Computed values

Within r2SCAN meta-GGA, Ba3WO6 [P21/c] is found to have an elastic constant (C11) of 145 GPa, an elastic constant (C12) of 105 GPa, an elastic constant (C13) of 75.5 GPa, an elastic constant (C22) of 141 GPa, an elastic constant (C23) of 62.6 GPa and an elastic constant (C33) of 168 GPa.

Within r2SCAN meta-GGA, orthorhombic Mn2FeGe3 [Cmmm, no. 65] is found to have an elastic constant (C44) of 61.5 GPa, an elastic constant (C55) of 66.7 GPa and an elastic constant (C66) of 99.5 GPa.

Within r2SCAN+rVV10, monoclinic Sr5LaTe6 [C2/m, no. 12] is found to have an elastic constant (C46) of 13.8 GPa.

Within r2SCAN meta-GGA, triclinic LaFeGe2 [P-1, no. 2] is found to have an elastic constant (C11) of 141 GPa, an elastic constant (C12) of 57.6 GPa, an elastic constant (C13) of 54.0 GPa, an elastic constant (C22) of 141 GPa, an elastic constant (C23) of 62.5 GPa and an elastic constant (C33) of 135 GPa.

Within r2SCAN+U, monoclinic CeMoO4Br [Pc, no. 7] is found to have an elastic constant (C11) of 137 GPa, an elastic constant (C12) of 30.4 GPa, an elastic constant (C13) of 48.9 GPa, an elastic constant (C22) of 105 GPa, an elastic constant (C23) of 62.9 GPa and an elastic constant (C33) of 124 GPa.

hexagonal Zr4SnC2Sb [P-6m2, no. 187] was studied in r2SCAN meta-GGA, where its elastic constant (C11) equals 198 GPa, its elastic constant (C12) equals 108 GPa, its elastic constant (C13) equals 100 GPa, its elastic constant (C33) equals 241 GPa and its elastic constant (C44) equals 98.7 GPa.

Within r2SCAN meta-GGA, trigonal ordered In0.5Al0.5F3 [P-31c, no. 163] is found to have an elastic constant (C11) of 77.9 GPa, an elastic constant (C12) of 14.0 GPa, an elastic constant (C13) of 33.2 GPa, an elastic constant (C33) of 129 GPa, an elastic constant (C44) of 63.2 GPa and an elastic constant (C15) of -15.3 GPa.

Within r2SCAN+U, monoclinic BaMoF5 [C2/c, no. 15] is found to have an elastic constant (C11) of 128 GPa, an elastic constant (C12) of 15.5 GPa, an elastic constant (C13) of 42.6 GPa, an elastic constant (C22) of 88.1 GPa, an elastic constant (C23) of 42.4 GPa and an elastic constant (C33) of 84.0 GPa.